With r2SCAN+rVV10, we obtain for C₁₈H₁₀Cl₂O₂ (P-1) an energy above hull of 294 meV/atom, a cohesive energy of 5.38 eV/atom and a density of 1.62 g/cm³.
Calculations on Zn_N in MgZn₂N₂ (P-3m1) with r2SCAN with HSE06 band edges (remark: further charges may be stable) yield a transition level above valence band (+3/+2) of 1.09 eV, a transition level below conduction band (+3/+2) of 0.36 eV, a transition level above valence band (+2/+1) of 1.27 eV and a transition level below conduction band (+2/+1) of 0.18 eV.
With DFT-r2SCAN, we obtain for S in place of P at the interface of Au(001) on InP(001) (1.43×10¹⁴ per cm²) (remark: the reference site may not be converged; a lone dopant may differ; an idealized interface; this method failed its lab check on Si and Ge) a segregation energy (from the interior of InP) of -0.80 eV.
With r2SCAN+U, we obtain for NaLi₂VF₆ (R3) an energy above hull of 24 meV/atom and a density of 3.06 g/cm³.
With DFT-r2SCAN, we obtain for IrPdZn6 (Pmm2) a shear modulus of 47.5 GPa, a Young's modulus of 128 GPa, a Poisson ratio of 0.35, a density of 10.4 g/cm³, a hydrostatic bulk modulus of 141 GPa and a universal anisotropy index of 0.71.
With r2SCAN with HSE06 band edges, we obtain for Sr on Ag's site in AgMgVO4 (Pnma) (remark: further charges may be stable) a zero phonon line (hole capture at charge 0) of 2.62 eV, a relaxation energy (hole capture at charge 0) of 0.90 eV, a mean phonon energy (hole capture at charge 0) of 72 meV, a lower bound on the Huang Rhys factor (hole capture at charge 0) of 12.5, a classical barrier to nonradiative capture (hole capture at charge 0) of 0.83 eV and an emission peak if radiative (hole capture at charge 0) of 1.73 eV.
Calculations on Ca₂HfZrSb₄ (P2/m) with r2SCAN+rVV10 yield a states at Fermi level with spin-orbit coupling of 0.19 per eV per atom.
Calculations on the hexagonal NbN (10-10)/orthorhombic KNbO₃ (100) interface with r2SCAN+rVV10 yield a shortest distance across of 1.87 Å and an interface dipole of 3.48 eV.